- Ag5 Ba1 Ca4 [P4/mmm, tetragonal]: r²SCAN intensity reflection coefficient at 450 nm 50 %, intensity reflection coefficient at 550 nm 55 %, intensity reflection coefficient at 633 nm 56 %, intensity reflection coefficient at 650 nm 56 %
- B2 Lu1 Ru3 [P6/mmm, hexagonal]: r²SCAN intensity reflection coefficient at 450 nm 45 %, intensity reflection coefficient at 550 nm 44 %, intensity reflection coefficient at 633 nm 62 %, intensity reflection coefficient at 650 nm 65 %
- Nb2 Ni1 Se5 [Cmcm, orthorhombic]: r2SCAN+rVV10 intensity reflection coefficient at 450 nm 38 %, intensity reflection coefficient at 550 nm 37 %, intensity reflection coefficient at 633 nm 43 %, intensity reflection coefficient at 650 nm 44 %
- Bi3 In1 Pd4 Sr2 [P-4m2, tetragonal]: r2SCAN+rVV10 intensity reflection coefficient at 450 nm 28 %, intensity reflection coefficient at 550 nm 52 %, intensity reflection coefficient at 633 nm 63 %, intensity reflection coefficient at 650 nm 65 %
- In2 Rh2 Zn1 [Immm, orthorhombic]: r²SCAN intensity reflection coefficient at 450 nm 44 %, intensity reflection coefficient at 550 nm 54 %, intensity reflection coefficient at 633 nm 57 %, intensity reflection coefficient at 650 nm 57 %
- Ni1 Si3 Y1 [Cmmm, orthorhombic]: r²SCAN intensity reflection coefficient at 450 nm 51 %, intensity reflection coefficient at 550 nm 51 %, intensity reflection coefficient at 633 nm 51 %, intensity reflection coefficient at 650 nm 50 %
- Ag5 Sc6 Sn1 [Immm, orthorhombic]: r²SCAN intensity reflection coefficient at 450 nm 40 %, intensity reflection coefficient at 550 nm 38 %, intensity reflection coefficient at 633 nm 44 %, intensity reflection coefficient at 650 nm 45 %
- La4SiAs2Se [P2/m]: r2SCAN+rVV10 intensity reflection coefficient at 450 nm 32 %, intensity reflection coefficient at 550 nm 29 %, intensity reflection coefficient at 633 nm 32 %, intensity reflection coefficient at 650 nm 32 %
- SrNi2Si [Pmmn]: r²SCAN intensity reflection coefficient at 450 nm 46 %, intensity reflection coefficient at 550 nm 54 %, intensity reflection coefficient at 633 nm 58 %, intensity reflection coefficient at 650 nm 59 %
- Au3 Ga8 Sr3 [C2/m, monoclinic]: r²SCAN intensity reflection coefficient at 450 nm 60 %, intensity reflection coefficient at 550 nm 62 %, intensity reflection coefficient at 633 nm 66 %, intensity reflection coefficient at 650 nm 67 %
- Ga5 La1 Ru2 [Immm, orthorhombic]: r²SCAN intensity reflection coefficient at 450 nm 43 %, intensity reflection coefficient at 550 nm 51 %, intensity reflection coefficient at 633 nm 55 %, intensity reflection coefficient at 650 nm 55 %
- Ir1 Mg1 Y1 [Pnma, orthorhombic]: r²SCAN intensity reflection coefficient at 450 nm 53 %, intensity reflection coefficient at 550 nm 55 %, intensity reflection coefficient at 633 nm 56 %, intensity reflection coefficient at 650 nm 56 %
- Ga1 Si2 Y2 [Immm, orthorhombic]: r²SCAN intensity reflection coefficient at 450 nm 51 %, intensity reflection coefficient at 550 nm 54 %, intensity reflection coefficient at 633 nm 54 %, intensity reflection coefficient at 650 nm 53 %
- Al3 Ga3 La2 [P-6m2, hexagonal]: r²SCAN intensity reflection coefficient at 450 nm 59 %, intensity reflection coefficient at 550 nm 63 %, intensity reflection coefficient at 633 nm 66 %, intensity reflection coefficient at 650 nm 66 %
- Ba1 In2 Mg9 [I4_1/amd, tetragonal]: r²SCAN intensity reflection coefficient at 450 nm 78 %, intensity reflection coefficient at 550 nm 75 %, intensity reflection coefficient at 633 nm 74 %, intensity reflection coefficient at 650 nm 74 %
- La1 Mg2 Ni1 Sr1 [P4/mmm, tetragonal]: r²SCAN intensity reflection coefficient at 450 nm 49 %, intensity reflection coefficient at 550 nm 48 %, intensity reflection coefficient at 633 nm 51 %, intensity reflection coefficient at 650 nm 51 %
- La3 P1 S2 [P-3m1, trigonal]: r2SCAN+rVV10 intensity reflection coefficient at 450 nm 23 %, intensity reflection coefficient at 550 nm 16 %, intensity reflection coefficient at 633 nm 7 %, intensity reflection coefficient at 650 nm 7 %
- MgZrIr2 [P4/mmm]: r²SCAN intensity reflection coefficient at 450 nm 48 %, intensity reflection coefficient at 550 nm 58 %, intensity reflection coefficient at 633 nm 58 %, intensity reflection coefficient at 650 nm 59 %
- Ni1 P1 Se1 [Pmn2_1, orthorhombic]: r²SCAN intensity reflection coefficient at 450 nm 51 %, intensity reflection coefficient at 550 nm 49 %, intensity reflection coefficient at 633 nm 44 %, intensity reflection coefficient at 650 nm 44 %
- La1 N4 Nb2 [Cmcm, orthorhombic]: r²SCAN intensity reflection coefficient at 450 nm 36 %, intensity reflection coefficient at 550 nm 35 %, intensity reflection coefficient at 633 nm 38 %, intensity reflection coefficient at 650 nm 37 %
- Tm2NiSn6 [Cmmm]: r²SCAN intensity reflection coefficient at 450 nm 54 %, intensity reflection coefficient at 550 nm 58 %, intensity reflection coefficient at 633 nm 62 %, intensity reflection coefficient at 650 nm 62 %
- Ge2 Ni1 Rh4 [R-3m, rhombohedral]: r²SCAN intensity reflection coefficient at 450 nm 54 %, intensity reflection coefficient at 550 nm 55 %, intensity reflection coefficient at 633 nm 57 %, intensity reflection coefficient at 650 nm 58 %
- Ca1 Pt1 Zn1 [Pnma, orthorhombic]: r²SCAN intensity reflection coefficient at 450 nm 53 %, intensity reflection coefficient at 550 nm 56 %, intensity reflection coefficient at 633 nm 53 %, intensity reflection coefficient at 650 nm 52 %
- BaCu4S4 [I4/m]: r²SCAN intensity reflection coefficient at 450 nm 16 %, intensity reflection coefficient at 550 nm 13 %, intensity reflection coefficient at 633 nm 6 %, intensity reflection coefficient at 650 nm 6 %